Calculated properties

compound, space group, functional, heat of formation [eV atom⁻¹]
CsRbKIrBr6, F-43m, rev-vdW-DF2, -1.4